PuBr<sub>2</sub>Cl<sub>2</sub> (Cmmm); r2SCAN+rVV10; E<sub>VBM</sub> − E<sub>VBM</sub>(opposite spin): 0.41 eV; opposite-spin conduction band edge above the CBM: 1.29 eV